Computed values

hexagonal MgMoN2 (#194)
functional: G0W0@r²SCAN
lowest direct E_g^QP (G0W0 from r2SCAN): 2.29 eV
direct QP gap minus fundamental QP gap (G_0W_0 from r2SCAN): 1.02 eV

phenacite-type lithium tungsten oxide, start: r²SCAN
functional: G0W0@r²SCAN
lowest direct E_g^QP (G0W0 from r2SCAN): 8.12 eV
direct QP gap minus fundamental QP gap (G_0W_0 from r2SCAN): 0.00 eV

rhombohedral MgGa2GeO6 (#146), start: r²SCAN
functional: G0W0@r²SCAN
lowest direct E_g^QP (G0W0 from r2SCAN): 5.77 eV
direct QP gap minus fundamental QP gap (G_0W_0 from r2SCAN): 0.18 eV

cubic Hg3ZnS4 (#215)
functional: G0W0@r²SCAN
lowest direct E_g^QP (G0W0 from r2SCAN): 0.93 eV
direct QP gap minus fundamental QP gap (G_0W_0 from r2SCAN): 0.00 eV